DFT results

At the DFT-r2SCAN level, Be2 N3 P1 in #36 shows a largest longitudinal piezoelectric stress constant of 0.15 C/m2, a maximum d33 over all directions of 0.4 pC/N, a largest shear piezoelectric strain coefficient of 1.1 pC/N, a hydrostatic d coefficient magnitude of 0.1 pC/N, a largest longitudinal piezoelectric voltage constant of 5.3 mV m/N and a (k_t²)_max of 0.1 %.
At the DFT-PBEsol level, Ga1 Lu1 Nb2 O8 in #8 shows a lowest ω_opt(Γ) (< 0 if imaginary) of 76.71 cm^-1, a relative permittivity εr (electronic contribution, averaged over directions) of 4.579 and a directionally averaged long-wavelength refractive index of 2.140.
According to r²SCAN+U+rVV10, Mn2 O6 Rh1 in #162 has a pressure coefficient of the band gap dE_g/dP of -18.0 meV/GPa, a calculated derivative of the band gap with respect to ln V of 0.79 eV, a calculated direct-gap volume deformation potential aV of 1.23 eV, a d ln M/d ln V of 0.14 and a bulk modulus of 44.0 GPa.
According to DFT-r2SCAN, Ca2V2O7(O2) in C2/c has a V NQCC (absolute value) of 3.72 MHz and a highest V NQR frequency of 0.795 MHz.